Compound	Space group	Method	Magnetization due to electron spin [T]
cubic YCr₂Al₂₀	Fd3̄m, No. 227	r2SCAN+SOC	0.10
orthorhombic Mn₆Co₅Ni	Immm, No. 71	r2SCAN+SOC	2.11
tetragonal MnTiO₄	I4̄m2, No. 119	r2SCAN+SOC	0.53
hexagonal FeCo₆Ge	P6̄m2, No. 187	r2SCAN+SOC	1.67
tetragonal Mg₂VNi₉	P4/mmm, No. 123	r2SCAN+SOC	0.20
MnInAlF6	P312	r2SCAN+SOC	0.40
orthorhombic Mn₂Ni₃Pt₃	Pmmm, No. 47	r2SCAN+SOC	1.19
orthorhombic Fe₅Ni₆Ir	Immm, No. 71	r2SCAN+SOC	1.66
Fe5Al4	I4/mmm	r2SCAN+SOC	1.24
tetragonal Fe₈Ir	I4/mmm, No. 139	r2SCAN+SOC	2.41
orthorhombic Mn₂Co₃Zn	Cmmm, No. 65	r2SCAN+SOC	1.78
FeNiPd	C2/m	r2SCAN+SOC	1.25
VFe4Pd	F-43m	r2SCAN+SOC	1.23
tetragonal CaFeRuB₂	I4̄m2, No. 119	r2SCAN+SOC	0.32
tetragonal V₅FeRu₄	P4/mmm, No. 123	r2SCAN+SOC	0.10
Y2Ru3Al	R-3m	r2SCAN+SOC	0.22
Fe6RhPt	P4/mmm	r2SCAN+SOC	2.17
tetragonal V₂CoAl	I4/mmm, No. 139	r2SCAN+SOC	0.18
tetragonal Fe₂NiRh	I4/mmm, No. 139	r2SCAN+SOC	1.84
V3Mn2Ni	P4/mmm	r2SCAN+SOC	0.27
orthorhombic CrCo₂	Cmcm, No. 63	r2SCAN+SOC	1.06
tetragonal TiWCr	I4mm, No. 107	r2SCAN+SOC	0.05
Y6FeAl2	P-62m	r2SCAN+SOC	0.06
tetragonal Zr₂MnNi₉	P4/mmm, No. 123	r2SCAN+SOC	0.44